Simulation summary

Task: estimate the r2SCAN meta-GGA result for CuAuF4 (P-1).
Answer: K/G 2.18, longitudinal speed of sound 3.04 km/s, transverse elastic wave velocity vt 1.62 km/s, average sound velocity 1.81 km/s, θD 224 K and minimum phonon thermal conductivity 0.60 W m-1 K-1

Q: What does r2SCAN+rVV10 with HSE06 band edges give for an aluminum(110)/Si₃Ge(112) [diamond structure (110)] Schottky contact, lattice match 4 (remark: this method failed a lab check: a barrier's change between two metals on one substrate)?
A: The Ec − EF at the interface is 0.477 eV and the EF − Ev at the interface is 0.347 eV.

Task: estimate the HSE06 hybrid DFT result for Ba4Mn3AmO12 (R-3m).
Answer: calculated minimum direct band gap 2.90 eV

Task: estimate the r2SCAN+rVV10 result for C₁₁H₉Cl₂N₃O₅ (P-1).
Answer: nearest-neighbour H–N distance 1.02 Å, nearest-neighbour C–H distance 1.08 Å, nearest-neighbour O–N distance 1.22 Å, nearest-neighbour C–N distance 1.32 Å, nearest-neighbour C–O distance 1.35 Å and C–C nearest-neighbor distance 1.38 Å